Computed values

TmAgSi in P6̄2m, no. 189 by HSE06 -> undoped Seebeck coefficient (300 K) -15 μV/K, undoped Seebeck coefficient (600 K) -17 μV/K, undoped Seebeck coefficient (900 K) -12 μV/K